First-principles data

In4TeN3 in Pm-3m, cubic by LDA (remark: doubtful: it includes the strain energy of another functional's geometry) → formation energy 0.70 eV per atom
antifluorite Ir2P(111) on a trigonal HfSe2(0001) substrate by r2SCAN+rVV10 → shortest distance across 2.48 Å, interface dipole -0.0638 eV
Gd2Co2SiGe5 in Amm2 by PBEsol → mean distance from Ge to its nearest neighbour 2.281 Å
Na2Te2O5 in C2/c by r2SCAN → bulk over shear modulus 1.73, longitudinal sound speed 3.63 km/s, transverse sound speed 2.07 km/s, mean sound speed 2.31 km/s, Debye temperature 277 K, minimum lattice thermal conductivity 0.71 W/(m K)
Zr2RhPd in Amm2 by r2SCAN → bulk modulus 156 GPa
InAlSb2 in I-42d, tetragonal by r2SCAN and r2SCAN+rVV10 (remark: signs depend on the cell's orientation) → electrons' part of the Pockels coefficient (r63) -3.98 pm/V, electrons' part of the Pockels coefficient (r41) -4.06 pm/V
Ta3V7Si6 in P-62m, hexagonal by r2SCAN → volume 13.9 Å³ per atom
LaSeF in P63/mmc by r2SCAN+rVV10 → mean electron effective mass 0.99 electron masses
C12H22N2O2S2 in P-1, triclinic by r2SCAN+rVV10 → bulk over shear modulus 2.06, longitudinal sound speed 4.08 km/s, transverse sound speed 2.21 km/s, mean sound speed 2.47 km/s, Debye temperature 362 K, minimum lattice thermal conductivity 1.1 W/(m K)
Sc4GaN5 in I4/m, tetragonal by PET-OMat-S (machine-learned potential) → bulk modulus 191 GPa
GaGeAsS in P3m1, trigonal by r2SCAN+rVV10 → elastic constant (C11) 126 GPa, elastic constant (C12) 28.4 GPa, elastic constant (C13) 13.6 GPa, elastic constant (C33) 27.3 GPa, elastic constant (C44) 10.4 GPa, elastic constant (C14) -5.9 GPa
C5HN9O4 in P21/c, monoclinic by r2SCAN+rVV10 → energy above hull 683 meV/atom, cohesive energy 4.84 eV/atom, density 1.90 g/cm³
Ba4CmIr3O12 in C2/m, monoclinic by r2SCAN → calculated band gap with spin-orbit coupling 0.00 eV
GdURu2 in P4/mmm, tetragonal by r2SCAN → sizes of spin moments (with spin-orbit coupling, Gd) 7.14 μB, sizes of spin moments (with spin-orbit coupling, U) 1.33 μB, sizes of spin moments (with spin-orbit coupling, Ru) 0.38 μB, net spin moment (with spin-orbit coupling) 8.23 μB per formula unit
L12 SnPt3 in Pm-3m by TM → density of states within about 0.4 eV of the Fermi level 0.338 states/eV per atom
Y2SeS in R3m, rhombohedral by r2SCAN → bulk modulus 89 GPa
CaYPt2 in Pmn21, orthorhombic by r2SCAN → permittivity at 633 nm (ε1) 1.9, permittivity at 633 nm (ε2) 20
Cu6BiO8 in Fm-3m, cubic, neutral native Bi interstitial (Bi_i), pure-element reservoirs, 30-atom supercell by OFR2 (remark: doubtful: it includes the strain energy of another functional's geometry) → formation energy 1.08 eV
yttrium scandate (YScO3) in Ibca, orthorhombic, missing Sc atom (VSc), 8b lattice site, (x, y, z) = (0.25, 0.25, 0.25), growth limit where this defect forms most easily by r2SCAN with HSE06 band edges (remark: further charges may be stable) → formation energy with Fermi level in mid gap 1.44 eV
Sr2Zr2Sb2OF2 in I4/mmm, tetragonal by r2SCAN → field gradient Vzz (Sr) 3.40 ×10²¹ V/m², field gradient's asymmetry (Sr) 0.10, quadrupole coupling size (Sr) 25.1 MHz, highest NQR line (Sr) 4.18 MHz, field gradient Vzz (Zr) 13.0 ×10²¹ V/m², field gradient's asymmetry (Zr) 0.33
MgZnO2 in I-42d, tetragonal by r2SCAN → powder d 2.55 pm/V, largest d with pump and harmonic polarised alike 3.48 pm/V, Miller ratio 0.179 pm/V
GaAl4Sb2As3 in R3m by OFR2 (remark: doubtful: it includes the strain energy of another functional's geometry) → formation energy -0.35 eV per atom
TaTiRu10 in Pmmm, orthorhombic by LDA → density of states within about 0.4 eV of the Fermi level 1.038 states/eV per atom
Ni3PtN in Pm-3m, cubic by r2SCAN → Curie Weiss temperature 133 K
MgPd3Ga in Cmcm by r2SCAN → mean Bader basin volume (Mg) 5.1 Å³, mean Bader basin volume (Pd) 18.7 Å³, mean Bader basin volume (Ga) 12.9 Å³
Mg2Au5Ga in Pbam by r2SCAN → density 13.40 g/cm³, energy above competing phases 32 meV/atom, cohesive energy 3.29 eV/atom, states at Fermi level 0.25 per eV per atom
strontium nitrate (Sr(NO3)2) in Pa-3, cubic, missing O atom (VO) by r2SCAN with HSE06 band edges → zero phonon line (electron capture at charge +1) 4.47 eV, relaxation energy (electron capture at charge +1) 1.60 eV, mean phonon energy (electron capture at charge +1) 117 meV, classical barrier to nonradiative capture (electron capture at charge +1) 1.29 eV, emission peak if radiative (electron capture at charge +1) 2.87 eV, emission width at 300 K (electron capture at charge +1) 1.03 eV
D03 Fe3Si(111) on a rhombohedral InSe(0001) substrate by r2SCAN+rVV10 (remark: this method failed a lab check: work of separation) → work of separation 1.75 J/m²
Ag2SnSeS2 in Cmc21, orthorhombic by r2SCAN+rVV10 → bulk modulus 53 GPa
TcOsSb4 (10-1) in P2/m, monoclinic by r2SCAN → work function 4.45 eV
CsGdBeTe3 in Cmcm, orthorhombic by r2SCAN+rVV10 → Neel temperature 5.3 K, mean field temperature 13 K, Curie Weiss temperature -12 K, magnon bandwidth 1.0 meV, fastest magnon speed 0.73 km/s
C20H24N2O14Rb2 in P-1, triclinic by r2SCAN+rVV10 → electron mass (along a) 2.1 m_e